La3Cu3Au (Imm2)
functional: r2SCAN
shortest Cu–Cu distance: 2.51 angstrom
Cu–Au nearest-neighbor distance: 2.63 angstrom
La–Cu nearest-neighbor distance: 3.01 angstrom
La–Au nearest-neighbor distance: 3.15 angstrom

triclinic Au1 F6 Ti1 (P-1)
functional: r2SCAN+U+rVV10
Ti–F nearest-neighbor distance: 1.82 angstrom
Au–F nearest-neighbor distance: 2.12 angstrom